Simulation summary

| Formula | Symmetry | Case | Method | Remark | Result | observed |
|---|---|---|---|---|---|---|
| Pd3SnO6 | Cmmm | - | DFT-r2SCAN | - | states at Fermi level with spin-orbit coupling 0.34 per eV per atom | - |
| Pt2TiO6 | P4_2/mnm | - | DFT-HSE06 | - | computed band gap 2.06 eV | - |
| Heusler PrAu2In(110) surface | - | 5.0 Å thick | DFT (LDA) | - | density of states within about 0.2 eV of the Fermi level 2.132 states/eV per atom; spin polarisation near the Fermi level 77.37 %; largest spin moment on one atom 2.629 μB | - |
| Tl2GeTe5 | P4/mbm | - | DFT-HSE06 | - | computed band gap 0.19 eV | band gap 0.17 eV (Seebeck curve shape) |
| UNiRu2 | P4/mmm | - | DFT-r2SCAN | - | bulk modulus 234 GPa | - |
| Cs3RbN6Cl2 | P4 | - | PET-OMat-S (machine-learned potential) | - | lowest optical phonon at the zone centre (negative if imaginary) -70.19 cm⁻¹ | - |
| Ba2CaRe2N6 | C2/m | - | DFT-HSE06 | - | computed band gap 2.85 eV | - |
| K4MgTi3S8 | R-3m | u: 5.3, j: 0.68, double counting: fixed, bands: r2scan, kelvin: 600 | r2SCAN+DMFT at 600 K with U = 5.3 eV, J = 0.68 eV and a fixed double counting, paramagnetic | - | paramagnet's gap by DMFT 0.0 eV; paramagnet's largest lasting local moment along one axis by DMFT 0.41 μB; largest instantaneous local moment along one axis by DMFT 1.47 μB | - |
| MnHfTaO6 | P4_2nm | - | r2SCAN+U | - | nearest neighbours (Ta–O) 1.92 Å; nearest neighbours (Mn–O) 1.97 Å; nearest neighbours (Hf–O) 2.06 Å | - |
| Sr3Au9In2 | Immm | - | DFT-r2SCAN | - | states at the Fermi level per eV per atom of its element (Sr 4d) 0.34; states at the Fermi level per eV per atom of its element (Au 5d) 0.067; states at the Fermi level per eV per atom of its element (In 5s) 0.094; states at the Fermi level per eV per atom of its element (In 5p) 0.67 | - |
| Sr2Ru2As2N | C2/m | - | DFT-r2SCAN | - | bulk modulus 82 GPa | - |
| Ba2GeSbAs | P2_1/m | - | r2SCAN+rVV10 | - | colour CIELAB (L*) 64; colour CIELAB (a*) 0.00; colour CIELAB (b*) -4; colour CIELAB (C*) 4 | - |
| Rh2Cm5O12 | C2/m | - | DFT-r2SCAN | - | states at the Fermi level 0.35 per eV per atom | - |
| Zr6C4P | Cmcm | - | DFT-r2SCAN | - | reflectance (450 nm) 43 %; reflectance (550 nm) 44 %; reflectance (633 nm) 44 %; reflectance (650 nm) 45 % | - |
| AlxRu1−xAs (x = 0.633) | F-43m | randomly substituted solid solution | DFT-r2SCAN | - | mixing energy 160.3 meV/atom; interaction parameter 1.381 eV per shared site; net spin moment 0.00 μB/atom; density 4.87 g/cm³; volume above Vegard's law 0.9 % | - |
| CdZnS2 | Pna2_1 | - | DFT-HSE06 | - | lattice constant a 6.902 Å; lattice constant b 8.019 Å; lattice constant c 6.526 Å; density 4.449 g/cm³; mean distance to the nearest neighbour 2.398 Å | - |
| α-AgGaO2 | R-3m | - | DFT-r2SCAN | - | field gradient Vzz (O) 2.62 ×10²¹ V/m²; field gradient's asymmetry (O) 0.00; quadrupole coupling size (O) 1.62 MHz; highest NQR line (O) 0.487 MHz | - |
| F-43m AlAs(110)/Fm-3m AgCl(100) heterointerface | - | - | r2SCAN+rVV10 with HSE06 band edges | - | valence offset (film less substrate) 1.66 eV; conduction offset (film less substrate) 1.29 eV | - |
| Ba3AuAs | C2/m | - | r2SCAN+rVV10 | - | resistivity times mean free path along worst axis 53.4 ×10⁻¹⁶ Ω m²; spin polarisation of current 8 % | - |
| Ba3Ti2S7 | I4/mmm | - | DFT-r2SCAN | has imaginary modes; without LO-TO splitting | highest zone-center phonon 334 cm-1 | - |
| TaRhNi4 | F-43m | biaxially strained by +1.5% in the (001) plane, cell otherwise fixed | DFT-r2SCAN | doubtful: two programs disagree under PBEsol | energy relative to the unstrained cell 9.683 meV/atom | - |
| Ni2MnAl | I4/mmm | - | r2SCAN with spin–orbit coupling | - | spin magnetisation 1.18 T | - |
| Y6Pd2Ga | Immm | - | DFT-r2SCAN | - | absorption of a small sphere in water (400 to 700 nm) 22 μm²/μm³; absorption of a small sphere in water (700 to 1350 nm) 5.4 μm²/μm³ | - |
| HgC2NH2I2 | P-1 | - | r2SCAN+rVV10 | - | electron mass (at 6° from [11−1]) 0.64 m_e; electron mass (at 19° from b) 3.4 m_e; electron mass (at 19° from [111]) 15 m_e | - |